Simulation summary

| compound | symmetry | functional | spin-orbit-corrected cohesive energy E_coh [eV atom⁻¹] |
|---|---|---|---|
| CaHf4N6 | Cmcm, #63 | r2SCAN | 6.85 |
| CaLaMgTaO6 | Pc, #7 | r2SCAN | 6.62 |